First-principles data

According to RPA@r2SCAN, HfNbSi2C4 (No. 6) ((1+1) SL) has a formation enthalpy of 0.0 eV per atom.

According to DFT (r2SCAN), Ni56B22Co22 glass (remark: a learned potential made the glass) has a gravimetric density of 8.340 g/cm^3, a mean coordination number (MCN) of 12.0, an average distance between bonded atoms of 2.378 Å and a formation energy per atom (E_form) of -0.0296 eV per atom.

At the r2SCAN+rVV10 level, a neutral Cu vacancy in Cu2CdSnTeSe3 (No. 8) shows a total magnetic moment difference (cell with one vacancy minus perfect cell) of 0.00 μ_B.

According to DFT (r2SCAN), PdHfF6 (No. 148) has a hole effective mass mh* in the (001) plane of 15 mₑ and a hole effective mass along the c axis of 15 mₑ.

At the DFT-PBEsol level, MoSi2C3 (No. 156) shows a lowest zone-centre optic mode frequency (negative when imaginary) of 119.1 cm-1.

According to optB88-vdW, AgAuAs2O4 (No. 6) (remark: doubtful) has a hole effective mass mh* harmonically averaged over directions of 0.749 mₑ.

At the HSEsol level, AgZn2GaS4 (No. 121) shows a formation enthalpy of -0.8 eV per atom.

At the r2SCAN+rVV10 level, KLiSrI4 (P21/m) shows a formation energy relative to the convex hull of 31 meV atom⁻¹, an E_coh per atom of 3.16 eV per atom, a volumetric mass density of 3.95 g/cm^3 and a formation energy with SOC of -1.668 eV per atom.

At the DFT (r2SCAN) level, wolframite InTaO4 (No. 13) (-1% (010) biaxial strain) shows a conduction-band effective mass of 1.05 mₑ.

According to DFT (r2SCAN), Te substituting for Sb (site 4 of 6) in In5Al3Sb8 (Amm2) (1 in 16) has a unit cell dimension a of 4.536 Å, a lattice parameter b of 9.149 Å, a lattice constant c of 25.65 Å, an average distance from the dopant site to its 4 nearest neighbors of 2.860 Å and a ΔV_atom/V_atom of 1.098 %.

According to DFT (r2SCAN), PmO(OH) (No. 11) (remark: 4f levels left out) has a formation energy relative to the convex hull of 0.0 meV atom⁻¹ and a volumetric mass density of 6.01 g/cm^3.

According to r2SCAN+rVV10 with HSE06 band edges, the LaAlO3 (110) [Pm-3m]/NbFeSb (110) [F-43m] interface has a valence band offset (film relative to the substrate) of -3.18 eV and a conduction band offset (film relative to the substrate) of 0.435 eV.

According to hybrid DFT (HSE06), the RbVP2S7(1 0 -1) surface (No. 5) (top layer S, then P, S, S and RbVS, from the bulk band edges) has an E_vac − E_CBM of 4.0 eV.

According to hybrid DFT (HSE06), a random solid solution of Si0.5Ge1.5ON2 (No. 36) has a calculated E_gap with SO coupling of 4.88 eV.

According to DFT (r2SCAN), the (100) surface of cotunnite-type SrH2 (Pnma) (ending in H over H and Sr, from the bulk band edges) has an E_vac − E_CBM of 1.8 eV.

According to r2SCAN+rVV10, In2TeSe (No. 187) has a dE_g/dP of 0.3 meV/GPa, a calculated band-gap deformation potential dE_g/d ln V of -0.01 eV, a calculated dE_g^dir/d ln V of -0.01 eV and an inverse volume compressibility of 23.4 GPa.

According to DFT (r2SCAN), Y6ScPd3 (No. 36) has a per-atom electron population of the occupied Y(4d) states of 2.0, a normalized first moment of the occupied Y 4d projected density of states about EF of -1.54 eV, a per-atom electron population of the occupied Sc(3d) states of 1.6, a normalized first moment of the occupied Sc 3d projected density of states about EF of -1.04 eV, a per-atom electron population of the occupied Pd(4d) states of 9.2 and a normalized first moment of the occupied Pd 4d projected density of states about EF of -3.72 eV.

According to r2SCAN+rVV10 with HSE06 band edges, R3m Sb2TeSe2(0001) on Pnma BaCl2(001) has a valence band offset (film relative to the substrate) of 2.25 eV and a conduction band offset (film relative to the substrate) of -3.50 eV.

At the DFT (r2SCAN) level, PdPt3Si4 (No. 6) shows a maximum ρλ over the transport axes of 20.3 ×10⁻¹⁶ Ω m².

At the hybrid DFT (HSE06) level, a random solid solution of Sr0.25Ba0.75WO4 (No. 88) shows a calculated energy gap of 6.3 eV.

At the DFT-PBEsol level, the CoAg2Cu(11-20) surface (No. 160) (thickness t = 5.4 Å) (remark: doubtful) shows a density of electronic states g(E) within roughly 0.2 eV on either side of the Fermi level of 0.707 states/eV per atom and a spin polarization ratio near the Fermi energy of -36.55 %.

According to r2SCAN+U, WO(AsO4) (No. 15) has an electron DOS effective mass of 1.6 mₑ, a conduction band effective density of states Nc at 300 K of 4.9e+19 per cm³, a separation between the lowest conduction band and the next one of the same spin of 0.15 eV, an effective hole mass of 5.5 mₑ, a valence-band density-of-states effective mass of 11 mₑ and a hole effective density of states (Nv) at 300 K of 9.3e+20 per cm³.

At the DFT (r2SCAN) level, the Ti4AgC3(0001) surface (No. 194) shows an E_surf of 1.2 J m⁻².

At the r2SCAN+rVV10 level, DyHBr2 (No. 160) shows a shortest Dy–H distance of 2.19 Å and a shortest Dy–Br distance of 2.91 Å.